Calculated properties

trigonal Cs3NaCu2Cl6 (P-3m1)
functional: r²SCAN+rVV10
avg. Bader vol. (Cs): 39.1 Å^3
avg. Bader vol. (Na): 8.9 Å^3
avg. Bader vol. (Cu): 17.5 Å^3
avg. Bader vol. (Cl): 34.2 Å^3

tetragonal ScNi2Si2 (P4/nmm)
functional: r2SCAN
avg. Bader vol. (Sc): 10.8 Å^3
avg. Bader vol. (Ni): 14.7 Å^3
avg. Bader vol. (Si): 13.9 Å^3

monoclinic BaAgF5 (C2/c)
functional: r2SCAN
avg. Bader vol. (Ag): 13.2 Å^3
avg. Bader vol. (Ba): 23.6 Å^3
avg. Bader vol. (F): 14.0 Å^3

tetragonal Zr4CoZn (P4/mcc)
functional: r2SCAN
avg. Bader vol. (Zr): 19.0 Å^3
avg. Bader vol. (Co): 19.0 Å^3
avg. Bader vol. (Zn): 20.6 Å^3

Rb4BiPu3Se8 (R-3m)
functional: r²SCAN+rVV10
avg. Bader vol. (Rb): 28.6 Å^3
avg. Bader vol. (Bi): 24.2 Å^3
avg. Bader vol. (Pu): 22.0 Å^3
avg. Bader vol. (Se): 37.8 Å^3

rhombohedral Ba6IrPdAu2 (R3)
functional: r2SCAN
avg. Bader vol. (Ba): 37.1 Å^3
avg. Bader vol. (Ir): 45.4 Å^3
avg. Bader vol. (Pd): 46.2 Å^3
avg. Bader vol. (Au): 48.4 Å^3

NiAs-type ScTe
functional: r²SCAN+rVV10
avg. Bader vol. (Sc): 12.5 Å^3
avg. Bader vol. (Te): 38.1 Å^3

rhombohedral TiNb2Se4S2 (R3m)
functional: r²SCAN+rVV10
avg. Bader vol. (Ti): 9.4 Å^3
avg. Bader vol. (Nb): 13.7 Å^3
avg. Bader vol. (Se): 26.4 Å^3
avg. Bader vol. (S): 25.7 Å^3

monoclinic C15H9ClO (P21)
functional: r²SCAN+rVV10
avg. Bader vol. (C): 10.3 Å^3
avg. Bader vol. (H): 6.3 Å^3
avg. Bader vol. (O): 19.5 Å^3
avg. Bader vol. (Cl): 29.8 Å^3

monoclinic HfVSe4 (C2/m)
functional: r²SCAN+rVV10
avg. Bader vol. (Hf): 12.8 Å^3
avg. Bader vol. (V): 10.2 Å^3
avg. Bader vol. (Se): 28.6 Å^3

ZrNb2Mn3 (P4/mmm)
functional: r2SCAN
avg. Bader vol. (Zr): 17.4 Å^3
avg. Bader vol. (Nb): 16.4 Å^3
avg. Bader vol. (Mn): 16.5 Å^3

Y3P2Se (P-3m1)
functional: r2SCAN
avg. Bader vol. (Y): 15.3 Å^3
avg. Bader vol. (P): 30.6 Å^3
avg. Bader vol. (Se): 32.5 Å^3

La11Co5In (C2/m)
functional: r2SCAN
avg. Bader vol. (La): 28.7 Å^3
avg. Bader vol. (Co): 25.4 Å^3
avg. Bader vol. (In): 44.9 Å^3

PaP2 (P4/nmm)
functional: r2SCAN
avg. Bader vol. (Pa): 18.6 Å^3
avg. Bader vol. (P): 20.1 Å^3

C32H28Br2CuN4 (P-1)
functional: r²SCAN+rVV10
avg. Bader vol. (N): 11.3 Å^3
avg. Bader vol. (H): 6.4 Å^3
avg. Bader vol. (Cu): 12.4 Å^3
avg. Bader vol. (C): 10.7 Å^3
avg. Bader vol. (Br): 38.5 Å^3

trigonal Hg3ZrS2F6 (P-3m1)
functional: r2SCAN
avg. Bader vol. (Hg): 23.0 Å^3
avg. Bader vol. (Zr): 9.9 Å^3
avg. Bader vol. (S): 26.9 Å^3
avg. Bader vol. (F): 15.9 Å^3

Cs2RbSbBr6 (P21/c)
functional: r²SCAN+rVV10
avg. Bader vol. (Cs): 40.5 Å^3
avg. Bader vol. (Rb): 27.9 Å^3
avg. Bader vol. (Sb): 20.2 Å^3
avg. Bader vol. (Br): 43.6 Å^3

orthorhombic BaSrSn2Sb (Imm2)
functional: r²SCAN+rVV10
avg. Bader vol. (Ba): 30.4 Å^3
avg. Bader vol. (Sr): 22.1 Å^3
avg. Bader vol. (Sn): 39.6 Å^3
avg. Bader vol. (Sb): 47.7 Å^3

Cs2SrBr4 (Cmce)
functional: r²SCAN+rVV10
avg. Bader vol. (Cs): 41.3 Å^3
avg. Bader vol. (Sr): 18.6 Å^3
avg. Bader vol. (Br): 45.5 Å^3

CoPd4Zn5 (P4/mmm)
functional: r2SCAN
avg. Bader vol. (Co): 12.5 Å^3
avg. Bader vol. (Pd): 16.6 Å^3
avg. Bader vol. (Zn): 11.3 Å^3

SrP8N14 (Cmcm)
functional: r2SCAN
avg. Bader vol. (Sr): 17.7 Å^3
avg. Bader vol. (P): 3.4 Å^3
avg. Bader vol. (N): 15.9 Å^3

orthorhombic CaCm2H8 (Immm)
functional: r2SCAN
avg. Bader vol. (Ca): 12.7 Å^3
Bader basin volume averaged over Cm sites: 18.2 Å^3
avg. Bader vol. (H): 7.9 Å^3

triclinic MgPd7Pt4 (P-1)
functional: r2SCAN
avg. Bader vol. (Mg): 5.2 Å^3
avg. Bader vol. (Pd): 15.4 Å^3
avg. Bader vol. (Pt): 16.9 Å^3

monoclinic La6PdAu2C (P21/c)
functional: r2SCAN
avg. Bader vol. (La): 27.0 Å^3
avg. Bader vol. (Pd): 31.4 Å^3
avg. Bader vol. (Au): 39.6 Å^3
avg. Bader vol. (C): 18.9 Å^3